{"compound": "GaSbTeZn", "space_group": "Cm, no. 8", "method": "r2SCAN+rVV10", "unit-cell volume (24 atoms) [Å³]": 680.2}